According to DFT (PBE), ordered In0.5Sc0.5N [P3m1] has a volume of 15.2 Å^3/atom.
According to DFT (r2SCAN), UTcB4 [Cmmm] has a ρ of 10.23 g/cc, a cohesive energy of 6.70 eV per atom and a DOS at EF of 0.33 per eV per atom.
At the PET-OMat-S (machine-learned potential) level, β-AlNi (remark: without LO-TO splitting) shows an ω_max(Γ) of 293 1/cm.
At the DFT (r2SCAN) level, Ga2Mg5 [Ibam] shows a ρ of 3.07 g/cc, a decomposition energy ΔEd (compound minus competing phases) of -10 meV atom⁻¹, a cohesive energy of 2.18 eV per atom and a DOS at EF of 0.346 per eV per atom.
According to DFT (r2SCAN), Pd2Pt2RhZn5 [R-3m] (spin polarization neglected) has a ΔEf of -0.60 eV per atom.
According to PET-MAD-S 1.6 (machine-learned potential), wurtzite ZnO [P63mc] (-0.75% biaxial strain in the (0001) plane) has a strain energy of 0.932 meV atom⁻¹ and a mean in-plane stress (negative in compression) of -1.697 GPa.
At the DFT (r2SCAN) level, AgSTl [P63/mmc] shows a ρ of 7.80 g/cc, a decomposition energy ΔEd (compound minus competing phases) of 16 meV atom⁻¹ and a cohesive energy of 2.92 eV per atom.
According to r2SCAN+U+rVV10, Cs3F9Mn2 [C2] has a ΔEf of -2.97 eV per atom.
At the hybrid DFT (HSE06) level, Cl6NbTl [R-3] shows a calculated smallest direct band-gap energy Eg,dir of 3.25 eV.
According to HSEsol, AgScSe2 [P-3m1] has a calculated smallest direct band-gap energy Eg,dir of 2.04 eV, a ρ of 6.11 g/cc and a decomposition energy ΔEd (compound minus competing phases) of -11 meV atom⁻¹. Experiment gives AgScSe2 (orthorhombic, AgErSe2 type, P212121) a density of 5.33 g/cm³ (X-ray density).
At the r2SCAN+rVV10 level, CuMnSe4VZn [I-4] shows a maximum local magnetic moment of 4.23 Bohr magnetons, a μ0M of 0.45 T and a ferromagnetic stabilization energy relative to the lowest competing magnetic order of 1 meV per magnetic atom.
At the r2SCAN+rVV10 level, Mn2NO3P [Cm] shows a net spin moment of 0.00 μ_B/atom.
At the DFT (r2SCAN) level, HfLi2MgO4 [I-4m2] shows a ρ of 5.97 g/cc, a decomposition energy ΔEd (compound minus competing phases) of 14 meV atom⁻¹ and a cohesive energy of 5.82 eV per atom.
At the hybrid DFT (HSE06) level, Li2Mg4O5 [R-3m] shows a calculated smallest direct band-gap energy Eg,dir of 5.97 eV, a ρ of 3.23 g/cc and a decomposition energy ΔEd (compound minus competing phases) of 122 meV atom⁻¹.
According to HSE06@PBE, ordered Sn0.5Ge0.5O2 [I-4m2] has a calculated band gap Eg of 3.03 eV.
According to DFT (r2SCAN), Ge4TaW [P4/mmm] has a lowest q = 0 optical phonon frequency ν_opt (minus sign if imaginary) of 121.1 1/cm.